First-principles data

Calculations on RuNbTa₂ (Fm3̄m) with r2SCAN yield a density of 13.93 g/cm³, a mean distance to the nearest neighbour of 2.781 Å, a lattice constant a of 6.423 Å and a mean distance from the Ru site to its 8 nearest neighbours of 2.781 Å.
With r2SCAN, we obtain for Ba3Pd4Au4 (I-43m) a reflectance (450 nm) of 50 %, a reflectance (550 nm) of 53 %, a reflectance (633 nm) of 56 % and a reflectance (650 nm) of 57 %.
With r2SCAN, we obtain for the (001) surface of BaLa2Mn3Sn3 (P4/nmm) a work function of 1.75 eV.
Calculations on FeB-type ZrSi with r2SCAN yield a theoretical band gap of 0.00 eV. In experiments on it, the band gap is 0 eV (B27, metallic, no gap).
With PBEsol, we obtain for a sheet of WMoS3Se a hole mass (harmonic mean over directions) of 0.507 m_e.
With r2SCAN, we obtain for Al₂Ru₃Ti (P4/mmm) a nearest neighbours (Ru–Al) of 2.59 Å and a nearest neighbours (Ti–Ru) of 2.62 Å.
Calculations on Ba4TiIrO8 (Cmmm) with PBEsol+U (remark: has imaginary modes; without LO-TO splitting) yield a top optical phonon of 735 cm-1.
Calculations on Pu₃Pa₂ThP₆ (C2/m) with HSE06 yield a theoretical band gap of 0.00 eV.
Calculations on Zn₃CuZr (P2₁/m) with r2SCAN yield an interband ε2 (3 eV) of 15 and an interband ε2 (5 eV) of 10.
Calculations on Al₂CaC₂ (P3̄m1) with r2SCAN yield a hole mass (in the ab plane) of 0.68 m_e and a hole mass (along c) of 1.2 m_e.
With r2SCAN+U+rVV10, we obtain for TiIn₂SrF₈ (P2/m) a mean Bader basin volume (Sr) of 17.7 Å³, a mean Bader basin volume (In) of 28.3 Å³, a mean Bader basin volume (Ti) of 6.5 Å³ and a mean Bader basin volume (F) of 15.1 Å³.
With r2SCAN+rVV10 shifted to the HSE06 gap, we obtain for Ga₂HgSe₂S₂ (C2) a refractive index at long wavelengths of 2.59, an electronic permittivity of 6.71, a refractive index at 589 nm of 2.84, a birefringence at long wavelengths of 0.086, a birefringence at 589 nm of 0.157 and an onset of direct absorption at 1 per μm of 2.30 eV.
Calculations on Sn₂SrSe₄ (Cmcm) with r2SCAN+rVV10 yield a nearest neighbours (Sn–Se) of 2.71 Å and a nearest neighbours (Sr–Se) of 3.07 Å.
With r2SCAN, we obtain for PbCuAsO₄ (P1̄) (biaxially strained by -0.75% in the (001) plane) an energy relative to the unstrained cell of 0.523 meV/atom and a mean in-plane stress, positive in tension of -0.720 GPa.
Calculations on In3NbO4 (Imm2) with PBEsol yield a lowest optical phonon at the zone centre (negative if imaginary) of 37.99 cm⁻¹, a mean electronic relative permittivity of 8.284 and a long-wavelength refractive index (mean over directions) of 2.878.
Calculations on MgMnP2O7 (P21/c) with r2SCAN+U yield an energy above hull of 5 meV/atom and a density of 3.35 g/cm³.
With HSE06, we obtain for Ba 3d5/2 in TiZrBa₂O₆ (Fm3̄m) a binding energy from the valence band top of 772.82 eV.
With r2SCAN, we obtain for ScYCS (P6₃mc) an energy of formation of -1.55 eV/atom.
Calculations on C15H12O2 (P21) with r2SCAN+rVV10 yield an energy above hull of 177 meV/atom, a cohesive energy of 5.28 eV/atom and a density of 1.41 g/cm³.
Calculations on O-site F in glassy HfO (atomic ratio Hf:O = 33.3:66.7) (site mean, εF = ε_VBM, chemical potentials taken from the total energies of the F₂ and O₂ molecules) with HSE06 (remark: this method failed its lab check; a learned potential made the glass; the carrier often lies away from the defect) yield a formation energy (charge 0) of 1.39 eV.
Calculations on xenotime HoPO₄ with r2SCAN yield an electron density of states mass of 3.8 m_e, an effective density of conduction states at 300 K of 1.9e+20 per cm³, a distance to the next conduction band of 0.05 eV, a hole mass of 3.0 m_e, a hole density of states mass of 4.2 m_e and an effective density of valence states at 300 K of 2.1e+20 per cm³.
With HSE06, we obtain for the (110) surface of AgCu3 (P4/mmm) (7.6 Å film) a work function of 4.18 eV.
Calculations on LiMnO₅P (P1̄) with r2SCAN+U shifted to the HSE06 gap yield a refractive index at 589 nm (nearly perpendicular to the bc plane) of 2.07, a refractive index at 589 nm (at 14° from b) of 2.11 and a refractive index at 589 nm (at 5° from c) of 2.38.
Calculations on η-AuSn4 (Ccce) with r2SCAN yield a resistivity times mean free path along worst axis of 16.1 ×10⁻¹⁶ Ω m².
Calculations on Al₂MgS₄ (I4̄2m) with SCAN (remark: doubtful: it includes the strain energy of another functional's geometry) yield an energy of formation of -1.42 eV/atom.
Calculations on TlAgCd2S4 (Pmn21) with r2SCAN+rVV10 yield a density of 5.49 g/cm³, an energy above competing phases of 18 meV/atom and a cohesive energy of 3.05 eV/atom.
Calculations on V5C2 (P-1) with r2SCAN yield a theoretical band gap of 0.00 eV.
With r2SCAN, we obtain for WBa₂O₅ (Pnma) an electron Frohlich coupling of 5.97 and a mean longitudinal polar phonon of 49 meV.
With LDA, we obtain for SnPS₃ (R3̄) a lowest optical phonon at the zone centre (negative if imaginary) of 48.44 cm⁻¹.
Calculations on Au₃Ba₈N (C222) with r2SCAN (remark: metallic, and in good metals electrons carry most of the heat) yield a bulk over shear modulus of 1.95, a longitudinal sound speed of 2.18 km/s, a transverse sound speed of 1.20 km/s, a mean sound speed of 1.34 km/s, a Debye temperature of 112 K and a minimum lattice thermal conductivity of 0.20 W/(m K).
Calculations on SnAu₄Ag₂ (Cmmm) with r2SCAN yield a resistivity times mean free path along worst axis of 13.1 ×10⁻¹⁶ Ω m².
Calculations on Fe₈Zr₃Y (R3m) with r2SCAN + spin-orbit coupling yield an orbital moments (spins along c, Y) of -0.004 μB and an orbital moments (spins along a, Y) of -0.004 μB.